Calculated properties

[revPBE] ordered InSb0.5As0.5 (P-4m2): cell volume V = 135.3 Å³, number of atoms in the cell = 4
[PBEsol] intermetallic TcMnIr2 (Pmma): unit cell volume = 106.4 Å³, number of formula units Z = 2
[HSE12] Zr3SiSe (Cmcm): cell volume V (Z = 4) = 408.9 Å³, volume per atom = 20.45 Å³
[r²SCAN] ZnGeO3 (Pmma): unit-cell volume (10 atoms) = 118.4 Å³
[r²SCAN] Ti5Sn3C3 (titanium tin carbide) (R3m): unit cell volume (hexagonal axes) = 496.3 Å³, number of atoms in the cell = 33
[r²SCAN+U] Sr2PdPuO6 (R-3): unit cell volume (hexagonal axes, Z = 3) = 416.7 Å³
[r²SCAN+rVV10] TlSr2BiS4 (thallium strontium bismuth sulfide) (P2/c): cell volume V = 432.0 Å³, number of formula units Z = 2, volume per atom = 27.00 Å³
[HSE06] Dy2O3 (Ia-3): cell volume V (80 atoms) = 1190 Å³
[PBE] Ta2CSi (Pmmn): unit cell volume = 113.5 Å³, number of formula units Z = 2
[PBE] rock-salt LiBr (Fm-3m): volume of the unit cell = 167.3 Å³, number of atoms in the cell = 8, volume per atom = 20.91 Å³
[r²SCAN+rVV10] Cs2N2F (C2/m): cell volume = 249.7 Å³, number of formula units Z = 2, volume per atom = 24.97 Å³
[SevenNet-0 (machine-learned potential)] ordered Sn0.5Si0.5C (P-4m2): conventional cell volume = 52.84 Å³, number of atoms in the cell = 4, volume per atom = 13.21 Å³